Simulation summary

According to SOGGA11-X, MgSnO3 (P21/m) (-1.5% biaxial strain in the (001) plane) has a computed smallest direct gap of 5.291 eV.
At the DFT (PBEsol) level, MgHfAg4 (Cmmm) (at 3 GPa) shows a DOS within ~0.2 eV of E_F of 0.395 states/eV per atom.
According to r2SCAN meta-GGA, K2Na2ThO4 (C2/m) has a V_zz at the K nucleus of 3.80 ×10²¹ V/m², an EFG asymmetry parameter η at the K site of 0.42, a size of the K NMR quadrupolar coupling C_Q of 5.54 MHz, a highest NQR transition frequency for K of 2.85 MHz, a V_zz at the Na nucleus of -1.65 ×10²¹ V/m² and an EFG asymmetry parameter η at the Na site of 0.95.
According to optB88-vdW, ZnInGa3 (Cm) (remark: doubtful: it includes the strain energy of another functional's geometry) has an enthalpy of formation of 0.04 eV atom⁻¹.
At the r2SCAN meta-GGA level, SrPt3O6 (Cmmm) shows a density-of-states mass of conduction electrons of 2.3 mₑ, a 300 K effective density of conduction-band states N_C of 8.5e+19 per cm³, a spacing of the two lowest CBs of 0.23 eV, an effective hole mass of 0.95 mₑ, a valence-band density-of-states effective mass of 4.5 mₑ and a VB effective density of states at 300 K of 2.4e+20 per cm³.
At the r2SCAN meta-GGA level, Zr6Fe2Pt (Immm) shows a d_NN(Fe–Fe) of 2.10 Å, a d_NN(Zr–Fe) of 2.56 Å and a d_NN(Zr–Pt) of 2.82 Å.
According to r2SCAN meta-GGA, CrFe2 (P-3m1) (remark: metallic, and in good metals electrons carry most of the heat) has a B/G of 1.94, a longitudinal sound velocity v_L of 6.39 km s⁻¹, a transverse wave speed c_T of 3.53 km s⁻¹, an average elastic wave velocity v_m of 3.94 km s⁻¹, a Debye temperature T_D of 520 K and a minimum lattice thermal conductivity of 1.5 W/(m·K).
At the HSE06 hybrid DFT level, TlCuS (P4/nmm) shows a computed band gap E_g of 0.66 eV.
According to r2SCAN with HSE06 band edges, B incorporated on the Ge sublattice (BGe) in Ge5Si11 (P1) (site 1a at 0 0 0) has an E(0/-1) - E_VBM of 0.03 eV and an E_CBM - E(0/-1) of 1.05 eV.
According to rMS-RPBEl, Pd2Tl3 (P-3m1) has a V/N of 22.1 Å³/atom.
At the r2SCAN meta-GGA level, TaIr12In3B2 (Pn-3m) shows a volumetric mass density of 18.21 g/cc, an E_compound − E_competing phases of -3 meV/atom, a cohesive energy per atom of 6.61 eV atom⁻¹ and a total DOS at the Fermi energy of 0.44 per eV per atom.
According to r2SCAN meta-GGA, anti-Th3P4-type La4Sb3 has an electron–phonon coupling constant λ of 0.69, a Σλ_ν/λ for the three lowest phonon branches (ν = 1–3) of 11 %, a superconducting critical temperature T_c of 2.6 K, a T_c (anisotropic) of 2.6 K, a McMillan T_c of 2.8 K and a critical temperature T_c estimated with the Allen–Dynes equation of 2.9 K. Experimentally, it has a superconducting temperature of 0.25 K (anti-Th3P4 type).